Simulation summary

Calculations on Au10Ga2Al33N35 in P3m1 (wavelength: 555, thickness: 200) with r2SCAN yield a b* value of -9, a chroma √(a*² + b*²) of 9, a solar absorptance of a flat surface of 62 %, a daylight transmittance at a film thickness of 200 nm of 9 %, a width of the hyperbolic energy window of 0.50 eV and a ΔR between polarizations at 555 nm of 1 points.

Calculations on FeGa2Al6 in P-1 (wavelength: 555, thickness: 10) with r2SCAN yield a b* value of 0.0, a chroma √(a*² + b*²) of 1, a solar absorptance of a flat surface of 27 %, a daylight transmittance at a film thickness of 10 nm of 8.5 %, a width of the hyperbolic energy window of 0.00 eV and a ΔR between polarizations at 555 nm of 6 points.